Computed values

compound	symmetry	method	result
Ni5Nb	F-43m	DFT (r2SCAN)	conventional cell volume (24 atoms) 278.6 Å³; volume per atom 11.61 Å³
BeFe2O4	Pnma	DFT (r2SCAN)	conventional cell volume 261.5 Å³; number of formula units Z 4
PbAg8	I4/mmm	hybrid DFT (HSE06)	conventional cell volume (18 atoms) 339.3 Å³
La2Cu3AgSn4	P-4m2	DFT (r2SCAN)	conventional cell volume 222.1 Å³; number of formula units Z 1
bridgmanite (magnesium metasilicate)	Pnma	DFT (r2SCAN)	conventional cell volume (Z = 4) 162.2 Å³; volume per atom 8.111 Å³
NiCoSi4	R-3m	PET-OMat-S (machine-learned potential)	conventional cell volume (hexagonal axes) 233.2 Å³; number of formula units Z 3; volume per atom 12.95 Å³
GaTa4B	P4/nbm	DFT (r2SCAN)	conventional cell volume (12 atoms) 182.0 Å³; volume per atom 15.17 Å³
Cu2NiBa	R-3m	mBEEF	conventional cell volume (hexagonal axes) 249.0 Å³; number of formula units Z 3